perovskite BaSnO$_3$ was studied in HSE, where its unit cell volume equals 70.17 Å³ and its number of formula units Z equals 1. Within r²SCAN, CaScO$_2$ (space group I4$_1$/amd) is found to have a unit cell volume (16 atoms) of 194.9 Å³ and a volume per atom of 12.18 Å³. Within EAM (force field), AuCu$_4$ (space group I4/m) is found to have a unit cell volume of 127.3 Å³ and a number of formula units Z of 2. HfAlIr2 (space group Fm-3m) was studied in CHGNet 0.3.0 (machine-learned potential), where its unit cell volume (Z = 4) equals 254.1 Å³. Within DFT-LDA, Bi$_2$O$_2$Se (space group I4/mmm) is found to have a unit cell volume (10 atoms) of 181.3 Å³ and a volume per atom of 18.13 Å³. Within GGA-PBEsol, BaZn$_2$Al$_4$Ga (space group Immm) is found to have a unit cell volume of 313.2 Å³ and a number of formula units Z of 2. CaWO4 (space group P2/c) was studied in GGA-PBEsol, where its unit cell volume equals 152.1 Å³ and its number of atoms in the cell equals 12. RhCu (space group I4$_1$/amd) was studied in GGA-PBEsol, where its unit cell volume equals 101.4 Å³ and its number of formula units Z equals 4. Within GGA-PBE, LaNi2P2 (space group I4/mmm) is found to have a unit cell volume of 155.2 Å³ and a number of atoms in the cell of 10. Within MACE-MPA-0+D3(BJ) (machine-learned potential), K3NbO2S2 (space group Fmm2) (remark: doubtful: it relaxed to a cell whose proportions differ from the given one's by over 8%) is found to have a unit cell volume of 786.1 Å³ and a number of atoms in the cell of 32. CuPdIn (space group C2/m) was studied in MACE-MPA-0 (machine-learned potential), where its unit cell volume (Z = 4) equals 194.1 Å³ and its volume per atom equals 16.17 Å³. Co$_3$Pt$_5$ (space group Cmmm) was studied in r²SCAN, where its unit cell volume equals 224.2 Å³ and its number of atoms in the cell equals 16. CuGaGe$_{13}$Si$_{17}$ (space group Pm) was studied in r²SCAN, where its unit cell volume (Z = 1) equals 674.2 Å³. Within GGA-PBEsol, TaVO$_5$ (space group Pm) is found to have a unit cell volume (7 atoms) of 86.24 Å³. Within r2SCAN+rVV10, TlBiSe2 (space group R-3m) is found to have a unit cell volume (hexagonal axes) of 712.3 Å³ and a number of formula units Z of 6. Within GGA-PBE, CaSn (space group Cmcm) is found to have a unit cell volume of 246.7 Å³ and a number of atoms in the cell of 8.